Simulation summary

a-Si₁₀As₆Te₆₂.₂Se₂₁.₈ was studied in HSE (remark: a learned potential made the glass), where its calculated bandgap energy with band tails omitted equals 1.514 eV.